{"formula": "Zr4TiAg", "sg": "P4/mmm", "xc": "r2SCAN", "conventional cell volume [Å³]": 128.3, "number of atoms in the cell": 6, "volume per atom [Å³]": 21.38}
{"formula": "K2PtH6", "sg": "Fm-3m", "xc": "vdW-DF3-opt2", "conventional cell volume (Z = 4) [Å³]": 518.0}
{"formula": "monoclinic Ag2Te", "xc": "PBEsol", "conventional cell volume (12 atoms) [Å³]": 261.8}
{"formula": "AlGaP2", "sg": "Pmn21", "xc": "r2SCAN", "conventional cell volume [Å³]": 171.6, "number of formula units Z": 2}
{"formula": "Ba3PaTa5O18", "sg": "P321", "xc": "r2SCAN", "conventional cell volume (Z = 1) [Å³]": 436.3}
{"formula": "WTa6", "sg": "C2/m", "xc": "PET-MAD-S 1.6 (machine-learned potential)", "conventional cell volume (14 atoms) [Å³]": 248.4}
{"formula": "BaAl2Ge2O8", "sg": "P-3", "xc": "PBEsol+D3", "conventional cell volume (13 atoms) [Å³]": 201.8}
{"formula": "LiAg3TiSe4", "sg": "P-43m", "xc": "MS-B86bl", "conventional cell volume [Å³]": 231.2, "number of atoms in the cell": 9}
{"formula": "ScAg3As2O8", "sg": "C2/m", "xc": "MACE-MPA-0 (machine-learned potential)", "conventional cell volume [Å³]": 397.0, "number of atoms in the cell": 28, "volume per atom [Å³]": 14.18}
{"formula": "SrBa2Br5Cl", "sg": "Cm", "xc": "PET-OMAD-S (machine-learned potential)", "conventional cell volume [Å³]": 621.8, "number of atoms in the cell": 18}
{"formula": "Li2PbSi", "sg": "P63/mmc", "xc": "r2SCAN", "conventional cell volume [Å³]": 178.5, "number of atoms in the cell": 8}
{"formula": "DyI3", "sg": "P-31m", "xc": "rev-vdW-DF2", "conventional cell volume [Å³]": 333.0, "number of atoms in the cell": 8}
{"formula": "Au3Cu2Ag", "sg": "C2/m", "xc": "HSEsol", "conventional cell volume [Å³]": 182.4, "number of atoms in the cell": 12}
{"formula": "TmCuO2", "sg": "P63/mmc", "xc": "r2SCAN", "conventional cell volume (16 atoms) [Å³]": 232.5, "volume per atom [Å³]": 14.53}
{"formula": "Tl3TaO4", "sg": "Imm2", "xc": "r2SCAN+rVV10", "conventional cell volume [Å³]": 328.0, "number of atoms in the cell": 16}
{"formula": "MgRhCu2", "sg": "P4/mmm", "xc": "LDA", "conventional cell volume (4 atoms) [Å³]": 50.46, "volume per atom [Å³]": 12.62}